Simulation summary

cubic V3Al (space group Pm-3n, no. 223) by r2SCAN → largest spin magnetic moment in an atom-centered sphere 1.17 μB
Sr2FeNbO6 (space group P21/c) by r²SCAN+U → largest spin magnetic moment in an atom-centered sphere 4.02 μB, E(best non-AM order) − E(best AM order) -18 meV per magnetic atom
Ce2RuZn4 (space group P4/nmm) by r2SCAN → largest spin magnetic moment in an atom-centered sphere 1.02 μB
monoclinic Ca3YV4O12 (space group Pm, no. 6) by r²SCAN+U → largest spin magnetic moment in an atom-centered sphere 0.99 μB, average spin splitting in the highest 1 eV of occupied states 0.004 eV, mean spin-splitting energy over the first 1 eV of the unoccupied bands 0.004 eV
orthorhombic SrMnBr4 (space group Cccm, no. 66) by r²SCAN+U+rVV10 → largest spin magnetic moment in an atom-centered sphere 4.58 μB
Fr2RbMnO4 (space group Imm2) by r²SCAN+U → largest spin magnetic moment in an atom-centered sphere 1.56 μB
trigonal ZnPtPuO6 (space group P-31c, no. 163) by r2SCAN → largest spin magnetic moment in an atom-centered sphere 2.20 μB
tetragonal EuPd2Si2 (space group I4/mmm, no. 139) by r2SCAN → largest spin magnetic moment in an atom-centered sphere 6.72 μB
Sc5CoRh4 (space group P4/mmm) by r2SCAN → largest spin magnetic moment in an atom-centered sphere 1.25 μB
rhombohedral CoSiF6 (space group R-3, no. 148) by r²SCAN+U → largest spin magnetic moment in an atom-centered sphere 2.67 μB
hexagonal Fe2(HPO3)3 (space group P6_3/m, no. 176) by r²SCAN+U → largest spin magnetic moment in an atom-centered sphere 4.01 μB, average spin splitting in the highest 1 eV of occupied states 0.015 eV, mean spin-splitting energy over the first 1 eV of the unoccupied bands 0.005 eV, E(best non-AM order) − E(best AM order) 1.2 meV per magnetic atom
monoclinic FeRu2Ir6 (space group C2/m, no. 12) by r2SCAN → largest spin magnetic moment in an atom-centered sphere 3.08 μB
orthorhombic CuSeO3·2H2O (space group P2_12_12_1, no. 19) by r²SCAN+U → largest spin magnetic moment in an atom-centered sphere 0.73 μB, average spin splitting in the highest 1 eV of occupied states 0.016 eV, mean spin-splitting energy over the first 1 eV of the unoccupied bands 0.004 eV, E(best non-AM order) − E(best AM order) 1.6 meV per magnetic atom
orthorhombic K2Mn2(P2O7)F2 (space group Pbcn, no. 60) by r²SCAN+U → largest spin magnetic moment in an atom-centered sphere 4.23 μB, average spin splitting in the highest 1 eV of occupied states 0.008 eV, mean spin-splitting energy over the first 1 eV of the unoccupied bands 0.005 eV, E(best non-AM order) − E(best AM order) 0.1 meV per magnetic atom
CaPtF5 (space group C2/c) by r2SCAN → largest spin magnetic moment in an atom-centered sphere 0.44 μB, average spin splitting in the highest 1 eV of occupied states 0.003 eV, mean spin-splitting energy over the first 1 eV of the unoccupied bands 0.003 eV, E(best non-AM order) − E(best AM order) -0.1 meV per magnetic atom
monoclinic Ac2FeInO6 (space group C2/m, no. 12) by r²SCAN+U → largest spin magnetic moment in an atom-centered sphere 4.00 μB